First-principles data

Co7 V1 (Fm-3m); r2SCAN meta-GGA; magnetisation: 1.29 T; spin polarisation at Fermi level: -76 %
Ga1 Mn4 Ni15 (P4/mmm); r2SCAN meta-GGA; magnetisation: 1.21 T; spin polarisation at Fermi level: -35 %